First-principles data

manganese nickel nitride (Pm-3m); DFT-PBEsol (remark: other calculations of this phase find no net moment); total magnetic moment 7.11 μB/formula unit
Ca6HgI12 (R-3); DFT-r2SCAN; total magnetic moment 0.00 μB/formula unit
PdPtMnTe6 (P312); MS-B86bl (remark: another spin order may be lower); total magnetic moment 3.06 μB/formula unit
NdMnRh3B (P6/mmm); DFT-r2SCAN (remark: 4f moments left out); total magnetic moment 0.00 μB/formula unit
WReSe4 (P-6m2); DFT (LDA); total magnetic moment 0.00 μB/formula unit
delafossite copper(I) gallium oxide (R-3m); DFT-r2SCAN; total magnetic moment 0.00 μB/formula unit
KScH2As2O8 (C2/c); r2SCAN+rVV10; total magnetic moment 0.00 μB/formula unit
In2AsSeI (P3m1); r2SCAN+rVV10; total magnetic moment 0.00 μB/formula unit
TiFeRu4Al2 (I41/amd); DFT-r2SCAN; total magnetic moment 0.00 μB/formula unit
TiV3O8 (C222); HLE17 (remark: another spin order may be lower); total magnetic moment 3.0 μB/formula unit
Cu2B2S3 (Cmcm); DFT-r2SCAN; total magnetic moment 0.00 μB/formula unit
VFe2 (Immm); DFT (LDA) (remark: doubtful; another spin order may be lower); total magnetic moment 3.24 μB/formula unit
Na3Ba3GaAs4 (P63mc); DFT-r2SCAN; total magnetic moment 0.00 μB/formula unit
CePt2B (P6222); DFT-r2SCAN; total magnetic moment 1.0 μB/formula unit
Ge3Cr2As4 (P63/mmc); DFT-PBE (remark: another spin order may be lower); total magnetic moment 5.75 μB/formula unit
platinum ditelluride (P-3m1); optB86b-vdW; total magnetic moment 0.00 μB/formula unit
half-Heusler ZrNiBi; DFT-r2SCAN; total magnetic moment 0.00 μB/formula unit
Fe2Mn5 (Immm); DFT-PBEsol (remark: doubtful); total magnetic moment 0.49 μB/formula unit
Nb2CoIr3 (R-3m); LDA (VWN); total magnetic moment 0.00 μB/formula unit
Au2InGe (Pmmn); DFT-r2SCAN; total magnetic moment 0.00 μB/formula unit
rock-salt TiN (Fm-3m); vdW-DF-cx; total magnetic moment 0.00 μB/formula unit
LaNb4O6 (P4/mmm); DFT-r2SCAN; total magnetic moment 0.00 μB/formula unit
LiTi2Te4 (P-3m1); r2SCAN+rVV10 (remark: the magnetic order is undecided); total magnetic moment 1.04 μB/formula unit
SrLa2Ta2N6 (I4/mmm); DFT-r2SCAN; total magnetic moment 0.00 μB/formula unit
RePdP2 (Pnnm); r2SCAN+rVV10; total magnetic moment 0.00 μB/formula unit
Hf3F11 (C2); DFT-r2SCAN; total magnetic moment 0.00 μB/formula unit
Zn2GeO4 (Pnma); DFT-r2SCAN; total magnetic moment 0.00 μB/formula unit
Bi13Te12Se4Cl8 (R-3m); rev-vdW-DF2; total magnetic moment 0.00 μB/formula unit
VH4O2Br2 (C2/m); DFT (LDA) (remark: not the ground state); total magnetic moment 3.00 μB/formula unit
UCuBi2 (P4/nmm); DFT-PBEsol (remark: not the ground state); total magnetic moment 2.40 μB/formula unit
nickel difluoride (R-3m); r2SCAN+U (remark: the magnetic order is undecided); total magnetic moment 2.00 μB/formula unit
Fe2Ni3Au (P4/mmm); DFT-PBEsol (remark: another spin order may be lower); total magnetic moment 7.08 μB/formula unit